DFT results

At the r²SCAN level, Ag4V2O7 in Pbca shows a cell volume (Z = 16) of 2850 Å³.
According to MACE-MPA-0 (machine-learned potential), rhombohedral In5P2AsBi2 in R3m has a unit cell volume (hexagonal axes, Z = 3) of 956.9 Å³.
At the r²SCAN level, wurtzite SiGe in P6_3mc shows a cell volume V of 85.57 Å³, a number of atoms in the cell of 4 and a volume per atom of 21.39 Å³.
According to r²SCAN, monoclinic Cu8Ti3 in C2/m has a conventional cell volume of 282.4 Å³ and a number of atoms in the cell of 22.